First-principles data

r2SCAN predicts that Au3Pd4Nb2 (C2/m) has an unscreened free-electron (Drude) plasma energy of 2.57 eV, a minimum unscreened plasma energy over polarizations of 2.12 eV, an opaque-surface solar absorptance α_sol of 43 %, a VLT (10 nm film) of 18 %, a hyperbolic window width of 0.00 eV and an absorptive part ε2 of the interband dielectric function averaged from 800 to 2500 nm of 36.
r2SCAN gives Zn4MnOS4 (Cm) a ΔE_hull of 91 meV/atom, an E_coh of 3.45 eV/atom and a mass density of 4.24 g/cc.
r2SCAN+U gives Fe2La2SrO7 (I4mm) a ΔE_hull of 31 meV/atom and a mass density of 6.29 g/cc.
PBEsol predicts that Pt3W (P4/mmm) (in the WNi3 lattice) has a theoretical electronic band gap of 0.00 eV.
r2SCAN+U predicts that NpMgRbBr6 (P-31c) has a Np atomic magnetic moment μ(Np) of 3.78 μ_B.
r2SCAN + spin-orbit coupling predicts that free carriers (electrons) in cryolite-type ScNa3F6 (remark: The electrons are so heavy that they may hop rather than move in bands, which the calculation assumes) has a maximum S²σ/τ at 300 K of 0.99 ×10¹⁰ W/(m K² s), a maximum S²σ/τ at 600 K of 1.0 ×10¹⁰ W/(m K² s) and a maximum S²σ/τ at 900 K of 1.6 ×10¹⁰ W/(m K² s).
r2SCAN+rVV10 predicts that AuNp2Sb4 (P-4m2) has a magnitude of the Np spin magnetic moment with spin-orbit coupling of 3.57 μ_B.
r2SCAN predicts that Al2Zn2Sm (I4/mmm) has an unscreened free-electron (Drude) plasma energy of 4.89 eV, a minimum unscreened plasma energy over polarizations of 3.79 eV, a first (lowest) plasmon energy of 13.87 eV, an opaque-surface solar absorptance α_sol of 40 %, a VLT (10 nm film) of 19 % and a hyperbolic window width of 0.00 eV.
r2SCAN+U+rVV10 predicts that C4H14N2O10Te2V2 (P-1) has an elastic stiffness constant C11 of 65.1 GPa, an elastic stiffness constant C12 of 21.0 GPa, an elastic stiffness constant C13 of 15.8 GPa, an elastic stiffness constant C22 of 47.5 GPa, an elastic stiffness constant C23 of 26.3 GPa and an elastic stiffness constant C33 of 33.7 GPa.
r2SCAN+rVV10 with HSE06 band edges predicts that the BiOCl(001) [P4/nmm]/MgTe2(110) [Pa-3] heterojunction has a valence band offset (film relative to the substrate) of -2.99 eV.
HSE06 + spin-orbit coupling predicts that free carriers (electrons) in Ga4HgP4Se (R3m) has a peak relaxation-time-normalized power factor at 300 K with S at least 100 μV K⁻¹ in absolute value of 16 ×10¹⁰ W/(m K² s).
vdW-DF2 gives CaIn2S3O (Cm) an average volume per atom of 23.2 Å^3/atom.
r2SCAN predicts that Co6LuGe6 (P6/mmm) has an electron occupation of the 5d subshell per lutetium atom of 2.6, a lutetium 5d band centre (filled states only, Fermi level at zero) of -4.13 eV, an electron occupation of the 4f subshell per lutetium atom of 14, a lutetium 4f band centre (filled states only, Fermi level at zero) of -5.03 eV, an electron occupation of the 3d subshell per cobalt atom of 8.0 and a cobalt 3d band centre (filled states only, Fermi level at zero) of -1.94 eV.
r2SCAN+rVV10 predicts that HfGeTe4 (Cmc2_1) (calculated at 600 K) has a κL ∥ a (within one 100 nm grain) of 2.4 W m⁻¹ K⁻¹, an intragrain lattice thermal conductivity along b for a grain size of 100 nm of 0.29 W m⁻¹ K⁻¹ and a lattice contribution to the thermal conductivity along c within one grain of size 100 nm of 0.88 W m⁻¹ K⁻¹.
r2SCAN+rVV10 gives C16H14Cu2I2S2 (P-1) a first-neighbor distance r(C–H) of 1.08 angstrom, a nearest-neighbour spacing d(C–C) of 1.21 angstrom, a first-neighbor distance r(C–S) of 1.77 angstrom, a first-neighbor distance r(Cu–S) of 2.27 angstrom and a first-neighbor distance r(Cu–I) of 2.60 angstrom.
PBEsol gives Fe2MnSi (Fm-3m) (biaxially strained by +1% in the (001) plane) a mass density of 7.659 g/cc, a mean nearest-neighbour distance of 2.394 angstrom, a shortest Mn nearest-neighbour distance of 2.394 angstrom, a longest center-to-vertex distance in the Mn coordination polyhedron of 2.394 angstrom and a strain component in the direction normal to (001) of -1.668 %.